Calculated properties

compound & space group & case & method & remark & result & observed \\
\hline
Na$_2$Li$_2$TiSe$_4$ & I$\bar{4}$2m, #121 & - & r2SCAN + spin-orbit coupling & - & valence-band spin splitting 56 meV; valence-band spin-splitting coefficient α 0.40 eV Å; spin splitting of the conduction band 0.00 meV & - \\
BiNbO$_4$ & C2/c, #15 & - & r2SCAN shifted to the HSE06 gap & - & refractive index at 589 nm in a direction 49° from the a axis 2.38; refractive index at 589 nm for light polarized along b 2.41; principal index of refraction at λ = 589 nm with vibration direction 38° from c 2.61 & - \\
ScPd & Pm-3m & - & DFT (r2SCAN) & - & nearest-neighbour bond length d(Sc–Pd) 2.85 Å & - \\
bilayer PbSb2Te4 & - & - & r2SCAN+rVV10 & this method failed a lab check: work of separation & work of adhesion 0.319 J m⁻² & - \\
BiInS & C2/m & holes & HSE06 + spin-orbit coupling & - & thermoelectric power at room temperature and a carrier density of 1e+18 cm⁻³ 460 μV K⁻¹; thermoelectric power at room temperature and a carrier density of 1e+19 cm⁻³ 270 μV K⁻¹; thermoelectric power at room temperature and a carrier density of 1e+20 cm⁻³ 112 μV K⁻¹; thermoelectric power at room temperature and a carrier density of 1e+21 cm⁻³ 17 μV K⁻¹ & - \\
KHgF$_3$(110) [Pm$\bar{3}$m]/HfO$_2$(100) [P4$_2$/nmc] interface & - & - & r2SCAN+rVV10 with HSE06 band edges & - & VBM of KHgF$_3$ relative to HfO$_2$ 0.57 eV; CBM of KHgF$_3$ relative to HfO$_2$ -3.56 eV & - \\
Ba6Hf5S16 & I4/mmm & holes & HSE06 + spin-orbit coupling & - & thermoelectric power at room temperature and a carrier density of 1e+18 cm⁻³ 609 μV K⁻¹; thermoelectric power at room temperature and a carrier density of 1e+19 cm⁻³ 414 μV K⁻¹; thermoelectric power at room temperature and a carrier density of 1e+20 cm⁻³ 240 μV K⁻¹; thermoelectric power at room temperature and a carrier density of 1e+21 cm⁻³ 70 μV K⁻¹ & - \\
eulytine (Bi$_4$Si$_3$O$_{12}$) & - & - & r2SCANh & - & low-frequency dielectric constant 15.0 & static permittivity = 13.7 (eulytite, single crystal, 298 K) \\